DFT results

trigonal BaAlRuO6 (barium aluminum ruthenium oxide) (P312, no. 149) by r2SCAN and HSE06 (remark: signs depend on the cell's orientation) → piezoelectric stress coefficient (e14) -0.13 C/m², piezoelectric stress coefficient (e22) 0.22 C/m²